Computed values

PBE0 run on ordered Hf0.5Zr0.5O2 [Pc], point defect Mg_Hf, ordered alloy finished: (-/2-) double acceptor level above the valence band = 1.46 eV
hybrid DFT (HSE06) run on K3Al2As3 [P21/m], Al vacancy finished: (-/3-) transition level above the valence band = 1.42 eV, (-/3-) transition level below the conduction band = 0.67 eV
DD-RSH-CAM run on α-Al2O3, point defect P_Al (remark: further charges may be stable) finished: (3-/4-) transition level above the valence band = 8.46 eV, (3-/4-) transition level below the conduction band = 1.60 eV
r2SCAN with HSE06 band edges run on SrZrF6 [Cmme], point defect Cr_Zr finished: (2+/+) double donor level above the valence band = 1.03 eV, (2+/+) double donor level below the conduction band = 7.69 eV, (+/0) donor level above the valence band = 2.04 eV, (+/0) donor level below the conduction band = 6.68 eV, (0/-) acceptor level above the valence band = 3.80 eV, (0/-) acceptor level below the conduction band = 4.92 eV